DFT results

r2SCAN+rVV10 predicts that hexagonal Cs6K3AlBi4 (P6_3/mmc, #194) has a formation energy from the elements of -0.57 eV per atom. r2SCAN meta-GGA predicts that tetragonal MgNi2O3 (I4/mmm, #139) has a formation energy from the elements of -1.78 eV per atom. r2SCAN meta-GGA gives cubic Ca3Pd4Sn13 (Pm-3n, #223) a formation energy from the elements of -0.43 eV per atom. optB88-vdW gives hexagonal Ta4AlC3 (P6_3/mmc, #194) a formation energy from the elements of -0.62 eV per atom. SevenNet-0 (machine-learned potential) predicts that hexagonal YCuP (P-6m2, #187) has a formation energy from the elements of -0.99 eV per atom. r2SCAN meta-GGA gives tetragonal Hf2TaSi2 (P4/mbm, #127) a formation energy from the elements of -0.84 eV per atom. r2SCAN+U predicts that monoclinic LiFeWO4Cl (P2_1/m, #11) has a formation energy from the elements of -2.02 eV per atom. r2SCAN+rVV10 predicts that monoclinic SrY5Bi6 (C2/m, #12) has a formation energy from the elements of -1.09 eV per atom. DFT-LDA predicts that tetragonal CaDy3Ni6P6O2 (P4mm, #99) has a formation energy from the elements of -1.56 eV per atom. r2SCAN+rVV10 gives triclinic C16H15F6N2P (P-1, #2) a formation energy from the elements of -0.54 eV per atom. r2SCAN meta-GGA gives TiMoFe2As4 (Pm) a formation energy from the elements of -0.36 eV per atom. r2SCAN meta-GGA predicts that rhombohedral CdHPO3 (cadmium phosphite) (R-3, #148) has a formation energy from the elements of -1.68 eV per atom. r2SCAN+rVV10 gives monoclinic AuSbTe3 (C2/m, #12) (no spin) a formation energy from the elements of -0.05 eV per atom. DFT-LDA predicts that hexagonal ZrNi2Cu3 (P6/mmm, #191) (remark: doubtful: it includes the strain energy of another functional's geometry) has a formation energy from the elements of -0.19 eV per atom. PET-OMat-S (machine-learned potential) gives Y2CoIn2 (C2/m) a formation energy from the elements of -0.39 eV per atom. DFT (PBEsol) predicts that tetragonal TaNb2Ga (P4/mmm, #123) has a formation energy from the elements of -0.22 eV per atom. DFT (PBEsol) gives tetragonal ErPdAs2 (P4/nmm, #129) (remark: not the ground state) a formation energy from the elements of -0.88 eV per atom. r2SCAN+rVV10 gives monoclinic Mn3Co2IrSi6 (C2/m, #12) a formation energy from the elements of -0.36 eV per atom. r2SCAN+rVV10 predicts that monoclinic AcH2I3 (C2/m, #12) has a formation energy from the elements of -1.11 eV per atom. SG4 predicts that tetragonal Mo8Pd (I4/mmm, #139) has a formation energy from the elements of 0.11 eV per atom. r2SCAN meta-GGA predicts that orthorhombic Ce3NiGe2 (Pnma, #62) has a formation energy from the elements of -0.77 eV per atom. PET-OMAD-S (machine-learned potential) gives tetragonal Au3BiS4 (I-42m, #121) a formation energy from the elements of 0.06 eV per atom. r2SCAN meta-GGA gives hexagonal Mn2CoBe3 (P6_3/mmc, #194) a formation energy from the elements of -0.22 eV per atom. rVV10 gives Li2OsCl6 (R-3) a formation energy from the elements of -1.26 eV per atom.